Computed values

* GeSi3O8 (P-4): DFT (r2SCAN) unit cell volume 181.2 Å³, number of atoms in the cell 12
* Al7P2AsSb4 (R3m, No. 160): DFT-PBEsol unit cell volume (hexagonal axes) 1079 Å³, number of atoms in the cell 42, volume per atom 25.70 Å³
* Zr2Ga (I4/mcm, No. 140): DFT-PBE unit cell volume (Z = 4) 245.6 Å³
* niobium monoxide (NbO) (Pm-3m, No. 221): MS2 unit cell volume 76.28 Å³, number of formula units Z 3
* MoRu (P4/mmm, No. 123): DFT-PBE unit cell volume (Z = 1) 29.61 Å³, volume per atom 14.80 Å³
* Ag3IrF7 (Cm, No. 8): DFT (r2SCAN) unit cell volume 318.6 Å³, number of atoms in the cell 22
* SnSi7 (Pmm2): SevenNet-l3i5 (machine-learned potential) unit cell volume 176.4 Å³, number of atoms in the cell 8, volume per atom 22.05 Å³
* ferrous sulfide (FeS) (P4/nmm, No. 129): optB88-vdW (remark: not the ground state; doubtful: it relaxed to a cell whose proportions differ from the given one's by over 8%) unit cell volume (Z = 2) 57.10 Å³